At the r2SCAN+U level, MgCoCr4O8 (I-4m2) shows a rms displacement along one axis at 0 K (Mg) of 0.048 Å, a rms displacement along one axis at 0 K (Co) of 0.039 Å, a rms displacement along one axis at 0 K (Cr) of 0.035 Å and a rms displacement along one axis at 0 K (O) of 0.050 Å.
According to HSE, the W_Nb defect in a-Nb0.2857O0.7143 (mean value for the sites sampled) (remark: this method failed its lab check; a learned potential made the glass; only 1 of 6 sites gave a value) has an effective correlation energy U (charge -1) of -0.30 eV.